Computed values

Within PBEsol, Be1 S1 Te1 Zn1 (R3m) is found to have a shear modulus (VRH average) of 31.63 GPa, an E_VRH of 81.34 GPa, an elastic stiffness constant C11 of 100.6 GPa, an elastic stiffness constant C12 of 41.31 GPa and an elastic stiffness constant C13 of 37.23 GPa.